Simulation summary

formula & space group & functional & remark & total magnetization [μB per formula unit] \\
\hline
Ho-Au compound HoAu & Pm$\bar{3}$m & PBE & 4f moments left out & 0.00 \\
RbMnVBr$_{6}$ (rubidium manganese vanadium bromide) & P312 & HSE06 & another spin order may be lower & 7.00 \\
SbOF & Aem2 & r²SCAN & - & 0.00 \\
Cs6Li5AlAs2Te2Se2 & Ibam & r2SCAN+rVV10 & - & 0.00 \\